Simulation summary

strontium palladium germanide (SrPd$_{2}$Ge$_{2}$) (I4/mmm, no. 139)
functional: PET-OMAD-S (machine-learned potential)
cell volume V (Z = 2): 193.9 Å³

sodium thallium magnesium fluoride (NaTlMg$_{2}$F$_{6}$) (R3, no. 146)
functional: r2SCAN
conventional cell volume (hexagonal axes): 382.2 Å³
number of formula units Z: 3

GdMoC2 (P63/mmc)
functional: r2SCAN
cell volume: 105.8 Å³
number of atoms in the cell: 8

aluminum gallium nitride (AlGa$_{2}$N$_{3}$) (Imm2, no. 44)
functional: LDA
volume of the conventional unit cell: 130.3 Å³
number of formula units Z: 2